Computed values

Crystal, Space group, Theory, Resistivity times mean free path along worst axis [×10⁻¹⁶ Ω m²]
barium iridium silicide Ba2IrSi, No. 164, r2SCAN, 69.3
Ag-Zn-In compound AgZnIn, No. 129, r2SCAN, 21.1
La-Zr-In compound LaZrIn6, No. 123, r2SCAN, 18.9
Ba-Ag-Zn compound Ba2Ag6Zn3, No. 189, r2SCAN, 20.6
La-In compound La2In3, No. 127, r2SCAN, 30.3
La-Mg-Ga compound LaMgGa4, No. 191, r2SCAN, 48.0
Ru2ScSiC, No. 63, r2SCAN, 18.5
Sr-In compound Sr4In3, No. 148, r2SCAN, 38.0